Calculated properties

Formula	Space group	System	Theory	Remark	Result
amorphous Fe–Hf–B–P alloy (55 at.% Fe, 17 at.% Hf, 8 at.% B and 20 at.% P)	-	-	DFT-r2SCAN	a learned potential made the glass	density 8.696 g/cm³; formation energy -0.289 eV/atom
Ba2Cu2HfSe5	C2/m	holes	r2SCAN with spin–orbit coupling	The undoped crystal's own electrons and holes change the coefficient by 10 μV/K or more up to 10¹⁸ per cm³ at 300 K, up to 10¹⁹ at 600 K and up to 10²⁰ at 900 K, and the second set's often at heavier doping and lower temperature too. Those values, of which some even have their sign reversed, hang on the gap, and on giving electrons and holes the same relaxation time. r2SCAN usually makes a gap too narrow. HSE06 gives these bands a gap of 0.67 eV	Seebeck coefficient at 600 K (doping 1e+18 per cm³) -61 μV/K; Seebeck coefficient at 600 K (doping 1e+19 per cm³) 118 μV/K; Seebeck coefficient at 600 K (doping 1e+20 per cm³) 198 μV/K; Seebeck coefficient at 600 K (doping 1e+21 per cm³) 93 μV/K